formula  symmetry  method  difference between the in-plane principal refractive indices
LaTeBr  Pmmn  derived from perturbation theory for the dielectric response (r2SCAN)  0.218